[r²SCAN] Ta3C2Sb2 (R-3m): cell volume V (hexagonal axes, 21 atoms) = 369.4 Å³